DFT results

ZrCuAg (I4mm) by DFT-PBEsol => unit cell volume 99.83 Å³, number of formula units Z 2, volume per atom 16.64 Å³
Hf2Ti6C5 (R-3m) by SevenNet-l3i5 (machine-learned potential) => unit cell volume (hexagonal axes) 512.5 Å³, number of atoms in the cell 39
Sr4NiPd3In4 (Pm) by DFT-PBEsol => unit cell volume (Z = 1) 284.9 Å³
Ti4Pd2Zn (R-3m) by DFT-r2SCAN => unit cell volume (hexagonal axes, Z = 3) 326.6 Å³, volume per atom 15.55 Å³